IrPtZnAl in P4mm | DFT-r2SCAN | E_hull: 61 meV atom⁻¹ | cohesive energy of the solid: 5.24 eV/atom | N(EF): 0.19 per eV per atom | unrenormalised electronic heat capacity coefficient: 1.76 mJ/(mol K²) | density ρ: 14.44 g/cm3 | heat of formation with spin-orbit effects included: -0.742 eV/atom